Calculated properties

K$_{2}$HgSe$_{2}$ (I4/mmm, #139) by r²SCAN+rVV10 -> total magnetic moment 0.00 μB per formula unit
La$_{8}$Hf$_{15}$CoIr$_{16}$ (P-4m2, #115) by r2SCAN meta-GGA -> total magnetic moment 0.00 μB per formula unit
CsPtO$_{2}$ (Cmcm, #63) by r²SCAN+rVV10 -> total magnetic moment 0.00 μB per formula unit
KYTh$_{3}$As$_{5}$ (R3m, #160) by r2SCAN meta-GGA -> total magnetic moment 0.00 μB per formula unit
BiScTe$_{3}$ (R3m, #160) by r²SCAN+rVV10 -> total magnetic moment 0.00 μB per formula unit
Ca$_{2}$In$_{2}$S$_{5}$ (P-3m1, #164) by r²SCAN+rVV10 -> total magnetic moment 0.00 μB per formula unit
Zr$_{3}$Si$_{4}$Te$_{2}$ (I4/mmm, #139) by r2SCAN meta-GGA -> total magnetic moment 0.00 μB per formula unit
MgFeGe2 (Cmcm) by r2SCAN meta-GGA -> total magnetic moment 0.00 μB per formula unit
MgGeTeO6 (P42nm) by r2SCAN meta-GGA -> total magnetic moment 0.00 μB per formula unit
manganese phosphorus trisulfide (C2/m, #12) by B3LYP (remark: it relaxed far from the starting structure; in its own antiferromagnetic order) -> total magnetic moment 0.00 μB per formula unit
nickel oxide (Fm-3m, #225) by rVV10 (remark: not the ground state) -> total magnetic moment 1.85 μB per formula unit
Ta3Re4Al (I4/mmm) by DFT (PBEsol) -> total magnetic moment 0.00 μB per formula unit